TlAcF6 [R-3] (temperature: 300) was studied in PET-OMat, anharmonic (SCPH), static frequency at 300 K (on a structure that the potential relaxed and DFT didn't), where its static frequency of the lowest optical mode at Γ at 300 K by SCPH in a learned potential equals 65 cm⁻¹.
calcite-type GaBO3 (temperature: 300) was studied in PET-MAD, anharmonic (SCPH), static frequency at 300 K, on a structure that the potential relaxed and DFT didn't, where its static frequency of the lowest optical mode at Γ at 300 K by SCPH in a learned potential equals 213 cm⁻¹.
Within PET-OMAD, anharmonic (SCPH), static frequency at 300 K, on a structure that the potential relaxed and DFT didn't, HgSc2S4 [#227] (temperature: 300) is found to have a static frequency of the lowest optical mode at Γ at 300 K by SCPH in a learned potential of 56 cm⁻¹.
Cs2PdC2 [#164] (temperature: 300) was studied in PET-OMAD, anharmonic (SCPH), static frequency at 300 K (on a structure that the potential relaxed and DFT didn't), where its static frequency of the lowest optical mode at Γ at 300 K by SCPH in a learned potential equals 25 cm⁻¹.
cubic MnZrF6 [Fm-3m] (temperature: 300) was studied in PET-OMat, anharmonic (SCPH), static frequency at 300 K (on a structure that the potential relaxed and DFT didn't), where its static frequency of the lowest optical mode at Γ at 300 K by SCPH in a learned potential equals 34 cm⁻¹.
BiInTe2 [#166] (temperature: 300) was studied in PET-OMAD, anharmonic (SCPH), static frequency at 300 K (on a structure that the potential relaxed and DFT didn't), where its static frequency of the lowest optical mode at Γ at 300 K by SCPH in a learned potential equals 58 cm⁻¹.
Within PET-MAD, anharmonic (SCPH), static frequency at 300 K, on a structure that the potential relaxed and DFT didn't, elpasolite K2NaScF6 [#225] (temperature: 300) is found to have a static frequency of the lowest optical mode at Γ at 300 K by SCPH in a learned potential of -29 cm⁻¹.
La2O2Se [P-3m1] (temperature: 300) was studied in PET-OMat, anharmonic (SCPH), static frequency at 300 K, on a structure that the potential relaxed and DFT didn't, where its static frequency of the lowest optical mode at Γ at 300 K by SCPH in a learned potential equals 94 cm⁻¹.